DFT results

GGA-PBE predicts that NbZrO$_4$ in P4/mmm has a cell volume (6 atoms) of 64.82 Å³ and a volume per atom of 10.80 Å³. r2SCAN+rVV10 predicts that PtRh$_2$Te$_4$ in R$\bar{3}$m has a cell volume (hexagonal axes, Z = 3) of 486.6 Å³. GGA-PBEsol gives Zr$_2$Ru$_3$PdSi$_3$ in Amm2 a cell volume (Z = 2) of 268.6 Å³ and a volume per atom of 14.92 Å³. SevenNet-l3i5 (machine-learned potential) predicts that PuRh$_3$ in Pm$\bar{3}$m has a cell volume of 64.13 Å³ and a number of atoms in the cell of 4.